DFT results

r2SCAN+rVV10 predicts that Au(110) [Fm$\bar{3}$m]/RuIn$_3$(101) [P4$_2$/mnm] has a shortest interatomic distance across the interface of 2.74 Å and an interface dipole potential step ΔV of 0.858 eV.
PBEsol predicts that Al$_4$NiRu$_3$ (#65) (+1.6% [001] uniaxial strain) has a V/N of 12.9 A^3/atom.